cesium hexafluoroniobate(V) (CsNbF6) (R-3m) by DFT (PBE) → mass density 3.40 g/cm³, energy relative to the most stable decomposition products -203 meV per atom, cohesive energy 5.03 eV atom⁻¹
Th4Si3Te2 (P-3m1) by DFT (r2SCAN) → mass density 8.54 g/cm³, energy relative to the most stable decomposition products 6 meV per atom, cohesive energy 5.75 eV atom⁻¹, D(EF) 0.43 per eV per atom
Co6NiRhH2 (Fm-3m) by DFT (r2SCAN) → mass density 9.22 g/cm³, energy relative to the most stable decomposition products 122 meV per atom, cohesive energy 4.21 eV atom⁻¹, D(EF) 0.97 per eV per atom
RhIn (P6/mmm) by DFT (r2SCAN) → mass density 9.22 g/cm³, energy relative to the most stable decomposition products 133 meV per atom, cohesive energy 4.30 eV atom⁻¹, D(EF) 0.39 per eV per atom
CaMgAsH (P3m1) by DFT (PBE) → mass density 2.95 g/cm³, energy relative to the most stable decomposition products 97 meV per atom, cohesive energy 2.87 eV atom⁻¹
CaCo4Be2B2 (P-4) by DFT (r2SCAN) → mass density 5.39 g/cm³, energy relative to the most stable decomposition products 116 meV per atom, cohesive energy 4.69 eV atom⁻¹, D(EF) 0.28 per eV per atom
ordered Rb0.75K1.25S (P-43m) by DFT (r2SCAN) → mass density 2.24 g/cm³, energy relative to the most stable decomposition products 15 meV per atom, cohesive energy 2.76 eV atom⁻¹
YNi5GeSi2 (Cmcm) by DFT (r2SCAN) → mass density 6.88 g/cm³, energy relative to the most stable decomposition products 23 meV per atom, cohesive energy 5.14 eV atom⁻¹, D(EF) 0.46 per eV per atom
HfZrN2Se (P-3m1) by DFT (r2SCAN) → mass density 8.27 g/cm³, energy relative to the most stable decomposition products 1 meV per atom, cohesive energy 6.72 eV atom⁻¹
AuCu3-type LaPb3 by DFT (r2SCAN) → mass density 10.42 g/cm³, energy relative to the most stable decomposition products -16 meV per atom, D(EF) 0.66 per eV per atom
Cs2NbOBr5 (I4mm) by DFT (r2SCAN) → mass density 4.08 g/cm³, energy relative to the most stable decomposition products -8 meV per atom, cohesive energy 3.73 eV atom⁻¹
NiNb3S6 (P6322) by DFT (r2SCAN) → mass density 5.04 g/cm³, energy relative to the most stable decomposition products -17 meV per atom, cohesive energy 5.36 eV atom⁻¹, D(EF) 0.30 per eV per atom [expt.: density = 5.15 g/cm³ (X-ray)]
zirconium oxide sulfide (ZrOS) (Pnma) by r²SCAN+rVV10 → mass density 4.60 g/cm³, energy relative to the most stable decomposition products 75 meV per atom, cohesive energy 6.74 eV atom⁻¹ [expt.: ZrOS (phase not stated): density = 4.87 g/cm³]
La5Os4Cu4Br2 (P-3m1) by DFT (PBE) → mass density 8.00 g/cm³, cohesive energy 5.26 eV atom⁻¹, D(EF) 0.74 per eV per atom
Pd3Rh (Pm-3m) by DFT (PBEsol) → mass density 12.29 g/cm³, average nearest-neighbor distance 2.722 Å, a 3.850 Å, average distance from Pd to its 12 nearest neighbors 2.722 Å, average distance from Rh to its 12 nearest neighbors 2.722 Å
FeBe (P63/mmc) by DFT (PBE) → mass density 5.78 g/cm³, energy relative to the most stable decomposition products 92 meV per atom, cohesive energy 4.44 eV atom⁻¹, D(EF) 0.75 per eV per atom